Computed values

crystal & space group & case & theory & strain normal to the (0001) plane [%] \\
\hline
Al6N5As & R3 & -0.5% biaxial strain in the (0001) plane & hybrid DFT (HSE06) & 0.268 \\
PdAuIn2 & P-3m1 & -3% biaxial strain in the (0001) plane & DFT (r2SCAN) & 3.929 \\